* La₂ScCu₃Ge₄ in P4̄m2: r2SCAN meta-GGA average interband contribution to Im(ε) in the 800–2500 nm range 25
* BaPd₂SbP in I4/mmm: r2SCAN meta-GGA average interband contribution to Im(ε) in the 800–2500 nm range 20
* ScZrGa₄ in Immm: r2SCAN meta-GGA average interband contribution to Im(ε) in the 800–2500 nm range 31
* TiWIr₆ in P6̄m2: r2SCAN meta-GGA average interband contribution to Im(ε) in the 800–2500 nm range 30
* TiMoB in Cmcm: r2SCAN meta-GGA average interband contribution to Im(ε) in the 800–2500 nm range 30
* MoNiSi in Pnma: r2SCAN meta-GGA average interband contribution to Im(ε) in the 800–2500 nm range 40
* YSc2Ru in Immm: r2SCAN meta-GGA average interband contribution to Im(ε) in the 800–2500 nm range 28
* GdB₂C₂ in P4/mbm: r2SCAN meta-GGA average interband contribution to Im(ε) in the 800–2500 nm range 11
* Sr₂RhPt₃ in R3̄m: r2SCAN meta-GGA average interband contribution to Im(ε) in the 800–2500 nm range 41
* NbIrPd in Cmcm: r2SCAN meta-GGA average interband contribution to Im(ε) in the 800–2500 nm range 34
* Sr₂CaGaO in P4/mmm: r²SCAN+rVV10 average interband contribution to Im(ε) in the 800–2500 nm range 8.3
* SrAg₂Au₃ in Cmcm: r2SCAN meta-GGA average interband contribution to Im(ε) in the 800–2500 nm range 33
* Fe₄Pt₅Cu in P4/mmm: r2SCAN meta-GGA average interband contribution to Im(ε) in the 800–2500 nm range 23
* La₃Pt₄Cu₂ in C2/m: r2SCAN meta-GGA average interband contribution to Im(ε) in the 800–2500 nm range 26
* HfIrAl in P-62m: r2SCAN meta-GGA average interband contribution to Im(ε) in the 800–2500 nm range 29
* MgRhAl₅ in P4/mmm: r2SCAN meta-GGA average interband contribution to Im(ε) in the 800–2500 nm range 44